Calculated properties

DFT (r2SCAN) run on orthorhombic Au6InPd5 (space group Cmmm) finished: mean Bader atomic volume of palladium = 15.5 Å^3, mean Bader atomic volume of gold = 17.8 Å^3, mean Bader atomic volume of indium = 14.3 Å^3
DFT (r2SCAN) run on trigonal Hf2Ru3Sc (space group P-3m1) finished: mean Bader atomic volume of scandium = 9.8 Å^3, mean Bader atomic volume of hafnium = 13.0 Å^3, mean Bader atomic volume of ruthenium = 21.3 Å^3
r2SCAN+rVV10 run on Ag3Bi2GeTe6 (space group C2/m) finished: mean Bader atomic volume of silver = 20.5 Å^3, mean Bader atomic volume of bismuth = 26.3 Å^3, mean Bader atomic volume of germanium = 20.4 Å^3, mean Bader atomic volume of tellurium = 32.9 Å^3
DFT (r2SCAN) run on triclinic BrCsF3Sb (space group P-1) finished: mean Bader atomic volume of cesium = 37.2 Å^3, mean Bader atomic volume of antimony = 19.8 Å^3, mean Bader atomic volume of bromine = 41.9 Å^3, mean Bader atomic volume of fluorine = 16.4 Å^3
r2SCAN+rVV10 run on monoclinic AcS6Sb3 (space group P2_1/m) finished: mean Bader atomic volume of actinium = 23.0 Å^3, mean Bader atomic volume of antimony = 23.5 Å^3, mean Bader atomic volume of sulfur = 28.2 Å^3
DFT (r2SCAN) run on monoclinic CaNb2O11P2 (space group C2/c) finished: mean Bader atomic volume of calcium = 11.7 Å^3, mean Bader atomic volume of niobium = 9.0 Å^3, mean Bader atomic volume of phosphorus = 2.8 Å^3, mean Bader atomic volume of oxygen = 15.6 Å^3
DFT (r2SCAN) run on orthorhombic Ge2LaPd5 (space group Immm) finished: mean Bader atomic volume of lanthanum = 21.6 Å^3, mean Bader atomic volume of palladium = 18.1 Å^3, mean Bader atomic volume of germanium = 14.7 Å^3
r2SCAN+rVV10 run on orthorhombic thallium calcium bromide (space group Cmcm) finished: mean Bader atomic volume of thallium = 30.8 Å^3, mean Bader atomic volume of calcium = 13.6 Å^3, mean Bader atomic volume of bromine = 38.1 Å^3
DFT (r2SCAN) run on orthorhombic As2Pd3Rh (space group Ibam) finished: mean Bader atomic volume of rhodium = 14.5 Å^3, mean Bader atomic volume of palladium = 16.6 Å^3, mean Bader atomic volume of arsenic = 15.3 Å^3
DFT (r2SCAN) run on tetragonal Fe2PdZr5 (space group I4/mcm) finished: mean Bader atomic volume of zirconium = 16.7 Å^3, mean Bader atomic volume of iron = 20.8 Å^3, mean Bader atomic volume of palladium = 26.1 Å^3
DFT (r2SCAN) run on cubic S8Sc6Ti (space group Fm-3m) finished: mean Bader atomic volume of scandium = 10.4 Å^3, mean Bader atomic volume of titanium = 10.7 Å^3, mean Bader atomic volume of sulfur = 25.4 Å^3
r2SCAN+rVV10 run on orthorhombic GdO4Rb5 (space group Pmmn) finished: mean Bader atomic volume of rubidium = 27.5 Å^3, mean Bader atomic volume of gadolinium = 19.4 Å^3, mean Bader atomic volume of oxygen = 21.4 Å^3
DFT (r2SCAN) run on tetragonal FeIr5Rh2 (space group I4/mmm) finished: mean Bader atomic volume of iron = 9.0 Å^3, mean Bader atomic volume of rhodium = 13.0 Å^3, mean Bader atomic volume of iridium = 15.2 Å^3
r2SCAN+rVV10 run on triclinic C28H26CuN4O6 (space group P-1) finished: mean Bader atomic volume of nitrogen = 13.4 Å^3, mean Bader atomic volume of hydrogen = 6.0 Å^3, mean Bader atomic volume of copper = 12.3 Å^3, mean Bader atomic volume of carbon = 9.9 Å^3, mean Bader atomic volume of oxygen = 16.1 Å^3
r2SCAN+U run on Ba2MnReO6 (space group Fm-3m) finished: mean Bader atomic volume of barium = 21.5 Å^3, mean Bader atomic volume of manganese = 9.4 Å^3, mean Bader atomic volume of rhenium = 9.2 Å^3, mean Bader atomic volume of oxygen = 12.6 Å^3
r2SCAN+U run on triclinic Ba6Cu11F34 (space group P-1) finished: mean Bader atomic volume of barium = 23.1 Å^3, mean Bader atomic volume of copper = 8.9 Å^3, mean Bader atomic volume of fluorine = 13.3 Å^3
DFT (r2SCAN) run on NbPd2Pt2 (space group C2/m) finished: mean Bader atomic volume of niobium = 12.2 Å^3, mean Bader atomic volume of palladium = 15.0 Å^3, mean Bader atomic volume of platinum = 17.5 Å^3
DFT (r2SCAN) run on Rb2Bi2Ga2O7 (space group P-3m1) finished: mean Bader atomic volume of rubidium = 26.0 Å^3, mean Bader atomic volume of bismuth = 29.4 Å^3, mean Bader atomic volume of gallium = 9.3 Å^3, mean Bader atomic volume of oxygen = 17.8 Å^3
r2SCAN+rVV10 run on monoclinic Cl4NaTlZn (space group P2_1/m) finished: mean Bader atomic volume of sodium = 9.8 Å^3, mean Bader atomic volume of thallium = 31.1 Å^3, mean Bader atomic volume of zinc = 11.8 Å^3, mean Bader atomic volume of chlorine = 32.0 Å^3
DFT (r2SCAN) run on monoclinic Al3GaGe2W3 (space group C2) finished: mean Bader atomic volume of tungsten = 21.3 Å^3, mean Bader atomic volume of gallium = 15.3 Å^3, mean Bader atomic volume of aluminum = 6.9 Å^3, mean Bader atomic volume of germanium = 17.4 Å^3
r2SCAN+rVV10 run on C10H18O4Pb (space group P-1) finished: mean Bader atomic volume of lead = 22.9 Å^3, mean Bader atomic volume of hydrogen = 6.7 Å^3, mean Bader atomic volume of carbon = 8.0 Å^3, mean Bader atomic volume of oxygen = 15.8 Å^3
DFT (r2SCAN) run on orthorhombic CdCu2GeS2Te2 (space group Fmm2) finished: mean Bader atomic volume of copper = 15.5 Å^3, mean Bader atomic volume of cadmium = 21.6 Å^3, mean Bader atomic volume of germanium = 17.2 Å^3, mean Bader atomic volume of tellurium = 35.3 Å^3, mean Bader atomic volume of sulfur = 25.5 Å^3
DFT (r2SCAN) run on cubic Ag3Cl12Li4Rb (space group Im-3) finished: mean Bader atomic volume of rubidium = 25.4 Å^3, mean Bader atomic volume of lithium = 3.7 Å^3, mean Bader atomic volume of silver = 18.2 Å^3, mean Bader atomic volume of chlorine = 28.2 Å^3
DFT (r2SCAN) run on tetragonal Al2CuNi2PtTi2 (space group P-4m2) finished: mean Bader atomic volume of titanium = 9.5 Å^3, mean Bader atomic volume of nickel = 16.2 Å^3, mean Bader atomic volume of platinum = 24.4 Å^3, mean Bader atomic volume of copper = 16.8 Å^3, mean Bader atomic volume of aluminum = 7.3 Å^3